Computed values

r2SCAN+rVV10 gives the Se<sub>Sb</sub> defect in trigonal In<sub>2</sub>Al<sub>2</sub>As<sub>3</sub>Sb [P3m1, no. 156] (1 in every 4 substituted) (remark: doubtful) a substitution energy of -0.2 eV. EAM (force field) predicts that rhombohedral Co<sub>2</sub>TiCu<sub>2</sub> [R-3m, no. 166] has a bulk modulus K of 129 GPa.